{"compound": "Ga3 Ni5 Tb4", "space_group": "Pm", "method": "DFT (PBE)", "density [g/cm³]": 8.85, "decomposition energy (negative if stable) [meV per atom]": 27, "DOS(EF) [per eV per atom]": 0.72}
{"compound": "BaIrSnF", "space_group": "P4/nmm", "method": "r2SCAN meta-GGA", "density [g/cm³]": 8.41, "decomposition energy (negative if stable) [meV per atom]": 31, "E_coh per atom [eV/atom]": 5.17, "DOS(EF) [per eV per atom]": 0.13}
{"compound": "I6 W1", "space_group": "P-31m", "method": "rev-vdW-DF2", "density [g/cm³]": 6.25, "DOS(EF) [per eV per atom]": 0.15}
{"compound": "F3 Ni1", "space_group": "I41/a", "method": "r2SCAN+U", "largest site-resolved magnetic moment [Bohr magnetons]": 0.99, "Js [T]": 0.19}